First-principles data

compound; space group; case; functional; remark; result; measured
Nb1 Ru3 Ta2; P4/mmm, No. 123; -; PBEsol; -; wavenumber of the lowest-lying optical phonon at the Brillouin zone centre (negative if imaginary) 68.67 cm^-1; -
Al1 Ba2 O6 Sb1; P4/mmm, No. 123; -; PBE; -; wavenumber of the lowest-lying optical phonon at the Brillouin zone centre (negative if imaginary) 107.0 cm^-1; -
Hf2 Si3 Ti1; P3̄m1, No. 164; -; r²SCAN; -; wavenumber of the lowest-lying optical phonon at the Brillouin zone centre (negative if imaginary) 105.0 cm^-1; -
Al1 As2 Ga1; P3m1, No. 156; -; GFN1-xTB (tight binding); -; wavenumber of the lowest-lying optical phonon at the Brillouin zone centre (negative if imaginary) 43.31 cm^-1; -
Al1 Cu2 Mo1; F4̄3m, No. 216; -; PBEsol; -; wavenumber of the lowest-lying optical phonon at the Brillouin zone centre (negative if imaginary) 170.7 cm^-1; -
zirconium nickel tin half-Heusler; -; -; PET-MAD-S 1.6 (machine-learned potential); -; "wavenumber of the lowest-lying optical phonon at the Brillouin zone centre (negative if imaginary) 195.1 cm^-1; orientation-averaged phonon thermal conductivity at 300 K 14.28 W m-1 K-1; mean phonon thermal conductivity κph at 300 K, excluding phonon-isotope scattering 15.19 W m-1 K-1"; thermal conductivity 11.4 W/(m K) (half-Heusler, 298 K)
Al1 Cu1 Ti2; P4/mmm, No. 123; -; PBEsol; -; "wavenumber of the lowest-lying optical phonon at the Brillouin zone centre (negative if imaginary) 160.1 cm^-1; ab-plane electron-phonon resistivity at 300 K 24.64 μΩ·cm; phonon-induced electrical resistivity in the c direction at 300 K 43.32 μΩ·cm; electron-phonon coupling constant λ 0.344; electron mean free path at 300 K 4.976 nm"; -
Mo2 Pt1 W1; P4/mmm, No. 123; -; EAM (force field); -; wavenumber of the lowest-lying optical phonon at the Brillouin zone centre (negative if imaginary) 81.39 cm^-1; -
Fe1 Pd1 Pt1; P3m1, No. 156; -; PET-OMat-S (machine-learned potential); not the ground state; wavenumber of the lowest-lying optical phonon at the Brillouin zone centre (negative if imaginary) 68.82 cm^-1; -
Al2 P1 Sb1; P3m1, No. 156; at 0.5 GPa; PBEsol; -; wavenumber of the lowest-lying optical phonon at the Brillouin zone centre (negative if imaginary) 61.90 cm^-1; -
La1 Zn1; Pm3̄m, No. 221; -1% biaxial strain in the (110) plane; PET-OMat-S (machine-learned potential); -; wavenumber of the lowest-lying optical phonon at the Brillouin zone centre (negative if imaginary) 110.7 cm^-1; -
cubic barium fluoride; -; -1% biaxial strain in the (111) plane; PBEsol; -; "wavenumber of the lowest-lying optical phonon at the Brillouin zone centre (negative if imaginary) 182.9 cm^-1; orientation-averaged phonon thermal conductivity at 300 K 7.482 W m-1 K-1; κL perpendicular to c at 300 K 7.634 W m-1 K-1; c-axis lattice thermal conductivity at 300 K 7.178 W m-1 K-1; mean phonon thermal conductivity κph at 300 K, excluding phonon-isotope scattering 7.503 W m-1 K-1"; unstrained BaF2 (Fm-3m): thermal conductivity 11 W/(m K) (single crystal, 300 K), thermal conductivity 11.3 W/(m K) (single crystal, 303 K), thermal conductivity 0.109 W/(cm K) (single crystal, 305 K)